Experimentally, Cu2ZnSnSe4 (I-4) at ambient pressure has a thermal conductivity of 3.2 W/(m K). DFT (r2SCAN) gives kesterite Cu2ZnSnSe4 (space group I-4) (at 1.5 GPa) a lowest optical phonon at the zone centre (negative if imaginary) of 58.71 cm⁻¹, a mean lattice thermal conductivity at 300 K of 7.705 W/(m K), a lattice thermal conductivity across the c axis at 300 K of 7.607 W/(m K), a lattice thermal conductivity along the c axis at 300 K of 7.901 W/(m K) and a mean lattice thermal conductivity at 300 K with a single isotope of each element of 7.790 W/(m K).
DFT-PBEsol predicts that Mg2Mo3O8 (space group P63mc) (remark: doubtful: the cells may differ in a second way, such as a distortion that only some of them made, so their differences needn't come from the stated change) has a lowest optical phonon at the zone centre (negative if imaginary) of 62.11 cm⁻¹.